| Formula | Space group | Method | Result |
|---|---|---|---|
| Y<sub>6</sub>IrTe<sub>5</sub> | C2/m | r2SCAN+rVV10 | energy above hull 0.0 meV/atom; cohesive energy 5.38 eV/atom; states at Fermi level 0.45 per eV per atom; unenhanced Sommerfeld coefficient 12.8 mJ/(mol K²); density 6.47 g/cm³; formation energy with spin-orbit coupling -1.523 eV/atom |
| Sc<sub>3</sub>Ti<sub>4</sub> | P6<sub>3</sub>/m | DFT (r2SCAN) | energy above hull 84 meV/atom; cohesive energy 4.32 eV/atom; states at Fermi level 0.93 per eV per atom; unenhanced Sommerfeld coefficient 15.26 mJ/(mol K²); density 3.80 g/cm³ |
| CaNiSn | P4/nmm | PBEsol+DMFT | electronic heat capacity coefficient γ 6.369 mJ/(mol K²) |
| Pt5Zn2Ge | Pbam | DFT (r2SCAN) | energy above hull 0.0 meV/atom; cohesive energy 4.91 eV/atom; states at Fermi level 0.16 per eV per atom; unenhanced Sommerfeld coefficient 3.04 mJ/(mol K²); density 16.68 g/cm³; formation energy with spin-orbit coupling -0.466 eV/atom |